Within PBE+D3(BJ), orthorhombic barium chloride is found to have a low-frequency dielectric constant of 10.4. In experiments on it, the static permittivity is 11.4 (293 K, anhydrous, at 60 MHz).
monoclinic sodium hexafluorohafnate (Na2HfF6) in #15 was studied in r2SCAN, where its low-frequency dielectric constant equals 12.4.